Calculated properties

1. cubic Pt2Ba (space group Fd-3m), (111) surface plane: DFT-r2SCAN Ead (intact N2, r2SCAN) -1.26 eV
2. hexagonal Ga5Ra3 (space group P63/mmc), (0001) surface plane: DFT-r2SCAN Ead (intact N2, r2SCAN) -0.52 eV